DFT results

hexagonal Co6TaW in P-6m2 | PET-OMat-S (machine-learned potential) | unit cell volume (8 atoms): 94.00 Å³
tetragonal Au5CaPd in I-4m2 | r2SCAN | volume of the unit cell: 266.4 Å³ | number of atoms in the cell: 14
rhombohedral B2LaO6Sc in R-3 | r2SCAN | cell volume V (hexagonal axes, Z = 3): 354.6 Å³
monoclinic AgCuIn2Se4 in C2 | PBEsol | unit-cell volume: 421.5 Å³ | number of formula units Z: 2
Mg2CdCo2O5 in P1 | PBE+U | volume of the unit cell (10 atoms): 105.8 Å³
NiAs-type CuSn | PET-OMAD-S (machine-learned potential) | cell volume V (4 atoms): 72.98 Å³
Fr2Na3Br2Cl3 in Cm | PET-MAD-S 1.6 (machine-learned potential) | volume of the unit cell (20 atoms): 665.1 Å³
trigonal ordered Mg0.5Zn0.5O in P3m1 | LDA | volume of the unit cell: 46.04 Å³ | number of atoms in the cell: 4